DFT results

kieserite-type CoSO4·H2O by DFT-HSE06 → electronic permittivity 2.68, refractive index 1.64, birefringence 0.079, reflectance below the gap 0.058, electronic polarisability 7.60 Å³ per formula unit; vs experimental value: refractive index = 1.639 (at 589 nm, single value)
CdZnS2 (Pmc21) by DFT-r2SCAN → electronic permittivity 5.42, ionic permittivity 3.40, refractive index 2.33, birefringence 0.036, reflectance below the gap 0.159, electronic polarisability 12.7 Å³ per formula unit
monoclinic Ga2TeSe2 (Cc, no. 9) by DFT-HSE06 → electronic permittivity 7.07, refractive index 2.66, birefringence 0.098, reflectance below the gap 0.206, electronic polarisability 21.9 Å³ per formula unit
LiBa4Ta3O12 (P63mc) by PBE0 → electronic permittivity 4.10
tetragonal BeCu2SiTe4 (I-42m, no. 121) by r²SCAN and r²SCAN+rVV10 → electronic permittivity 10.7, ionic permittivity 1.23, refractive index 3.27, birefringence 0.115, reflectance below the gap 0.283, electronic polarisability 36.1 Å³ per formula unit
SiBPN4 (R3) by DFT-HSE06 → electronic permittivity 3.46, refractive index 1.86, birefringence 0.021, reflectance below the gap 0.091, electronic polarisability 8.83 Å³ per formula unit
tetragonal MnSr2O3F (P4/nmm, no. 129) by r²SCAN+U and HSE06 → electronic permittivity 3.65, ionic permittivity 12.1, refractive index 1.91, birefringence 0.170, reflectance below the gap 0.098, electronic polarisability 10.8 Å³ per formula unit
triclinic MnPO4F (P-1, no. 2) by r²SCAN+U and HSE06 → electronic permittivity 4.34, ionic permittivity 6.44, refractive index 2.08, birefringence 0.271, reflectance below the gap 0.124, electronic polarisability 9.82 Å³ per formula unit
spinel In2MnO4 by r²SCAN+U and HSE06 → electronic permittivity 3.88, ionic permittivity 5.91, refractive index 1.97, birefringence 0.000, reflectance below the gap 0.107, electronic polarisability 10.8 Å³ per formula unit
In2O3 (Pbcn) by DFT-HSE06 → electronic permittivity 4.37, refractive index 2.09, birefringence 0.018, reflectance below the gap 0.125, electronic polarisability 7.79 Å³ per formula unit; vs experimental value: In2O3 (Ia-3): electronic permittivity = 4.08 (single crystal), refractive index = 2.043 (single crystal, at 800 nm)
tetragonal CoBa2SbO6 (I4/mmm, no. 139) by r²SCAN+U and HSE06 → electronic permittivity 4.96, ionic permittivity 19.5, refractive index 2.23, birefringence 0.239, reflectance below the gap 0.145, electronic polarisability 18.2 Å³ per formula unit
KCuO2 (Cmcm) by DFT-HSE06 → electronic permittivity 3.49, refractive index 1.87, birefringence 0.903, reflectance below the gap 0.092, electronic polarisability 7.48 Å³ per formula unit
CuAlGeSe4 (I-4) by DFT-HSE06 → electronic permittivity 7.20, refractive index 2.68, birefringence 0.021, reflectance below the gap 0.209, electronic polarisability 26.4 Å³ per formula unit
cubic RuTmBa2O6 (Fm-3m, no. 225) by r²SCAN and HSE06 → electronic permittivity 5.03, ionic permittivity 19.2, refractive index 2.24, birefringence 0.000, reflectance below the gap 0.147, electronic polarisability 19.5 Å³ per formula unit
orthorhombic RbH3FPO4 (Pna2_1, no. 33) by DFT-HSE06 → electronic permittivity 2.12, refractive index 1.45, birefringence 0.038, reflectance below the gap 0.034, electronic polarisability 8.08 Å³ per formula unit
monoclinic Be3(PO4)2·2H2O (C2/c, no. 15) by DFT-HSE06 → electronic permittivity 2.39, refractive index 1.55, birefringence 0.014, reflectance below the gap 0.046, electronic polarisability 13.1 Å³ per formula unit
orthorhombic TiSmO3 (Pnma, no. 62) by r²SCAN+U and HSE06 → electronic permittivity 4.92, ionic permittivity 13.9, refractive index 2.22, birefringence 0.055, reflectance below the gap 0.143, electronic polarisability 8.15 Å³ per formula unit
Ca2VO4 (I-42d) by DFT-HSE06 → electronic permittivity 3.17, refractive index 1.78, birefringence 0.081, reflectance below the gap 0.079, electronic polarisability 10.4 Å³ per formula unit
Al2CoO4 spinel by DFT-HSE06 → electronic permittivity 3.30, refractive index 1.82, birefringence 0.000, reflectance below the gap 0.084, electronic polarisability 6.90 Å³ per formula unit; vs experimental value: refractive index = 1.74 (pigment, visible light)
cubic Al3GaAs4 (P-43m, no. 215) by HSEsol → electronic permittivity 8.82, lowest optical vibration at Γ 90 cm⁻¹, highest vibration at Γ, with the longitudinal shift 403 cm⁻¹
AgScSnS4 (Imma) by DFT-HSE06 → electronic permittivity 6.94, refractive index 2.63, birefringence 0.025, reflectance below the gap 0.202, electronic polarisability 24.7 Å³ per formula unit
monoclinic Mo2OF8 (C2/m, no. 12) by r²SCAN+U+rVV10 and HSE06 (remark: has imaginary modes) → electronic permittivity 3.54, refractive index 1.88, birefringence 0.907, reflectance below the gap 0.094, electronic polarisability 17.9 Å³ per formula unit, highest polar longitudinal frequency 770 cm-1
CdCrO4 (Cmcm) by DFT-r2SCAN → electronic permittivity 3.87, ionic permittivity 4.19, refractive index 1.97, birefringence 0.152, reflectance below the gap 0.106, electronic polarisability 10.0 Å³ per formula unit
rhombohedral Au3K3Sb2 (R-3m, no. 166) by r²SCAN and r²SCAN+rVV10 → electronic permittivity 9.83, ionic permittivity 5.58, refractive index 3.14, birefringence 0.368, reflectance below the gap 0.267, electronic polarisability 42.0 Å³ per formula unit
pseudowollastonite-type SrGeO3 by DFT-HSE06 → electronic permittivity 2.78, refractive index 1.67, birefringence 0.070, reflectance below the gap 0.062, electronic polarisability 7.09 Å³ per formula unit
cubic NbAg3S4 (P-43m, no. 215) by DFT-HSE06 → electronic permittivity 4.51, refractive index 2.12, birefringence 0.000, reflectance below the gap 0.129, electronic polarisability 27.6 Å³ per formula unit
inverse spinel Fe2NiO4 (Imma, no. 74) by r²SCAN+U and HSE06 → electronic permittivity 5.34, ionic permittivity 7.91, refractive index 2.31, birefringence 0.064, reflectance below the gap 0.157, electronic polarisability 10.3 Å³ per formula unit; vs experimental value: Fe2NiO4 (spinel, Fd-3m): electronic permittivity = 7 (at 5000 nm, real part at about 5 um, above lattice modes, infrared optical constants); Fe2NiO4 (trevorite, Fd-3m): refractive index = 2.3 (at 589 nm)
cubic C3H3LiMnO6 (P2_13, no. 198) by DFT-HSE06 → electronic permittivity 2.28, refractive index 1.51, birefringence 0.000, reflectance below the gap 0.041, electronic polarisability 11.6 Å³ per formula unit
monoclinic Ba3Si4P6 (P2_1/m, no. 11) by DFT-HSE06 → electronic permittivity 8.19, refractive index 2.86, birefringence 0.182, reflectance below the gap 0.232, electronic polarisability 53.3 Å³ per formula unit
orthorhombic ZnTeO3 (Pbca, no. 61) by DFT-HSE06 → electronic permittivity 3.76, refractive index 1.94, birefringence 0.180, reflectance below the gap 0.102, electronic polarisability 8.24 Å³ per formula unit
tetragonal Ruddlesden-Popper Hf2Sr3O7 by DFT-HSE06 → electronic permittivity 3.69, refractive index 1.92, birefringence 0.010, reflectance below the gap 0.100, electronic polarisability 19.9 Å³ per formula unit
2H-CuYO2 by DFT-HSE06 → electronic permittivity 4.08, refractive index 2.02, birefringence 0.136, reflectance below the gap 0.114, electronic polarisability 7.41 Å³ per formula unit